First-principles data

According to r2SCAN, intermetallic Ba<sub>5</sub>Sr<sub>2</sub>Ca<sub>12</sub> (No. 2) has a volume of the unit cell of 1928 Å³ and a number of atoms in the cell of 38.